Calculated properties

| formula | space group | functional | result |
|---|---|---|---|
| Y2ZnIn3 | Fmmm | r2SCAN | ΔE<sub>hull</sub> 43 meV per atom; cohesive energy (E<sub>coh</sub>) 3.37 eV per atom; Fermi-level density of states 0.43 per eV per atom; γ<sub>band</sub> 6.12 mJ/(mol K²); density 6.82 g/cc |
| La<sub>4</sub>Al<sub>3</sub>Sn | Pmm2, No. 25 | r2SCAN | ΔE<sub>hull</sub> 48 meV per atom; cohesive energy (E<sub>coh</sub>) 4.28 eV per atom; Fermi-level density of states 0.63 per eV per atom; γ<sub>band</sub> 11.84 mJ/(mol K²); density 5.12 g/cc; formation energy with SOC -0.566 eV per atom |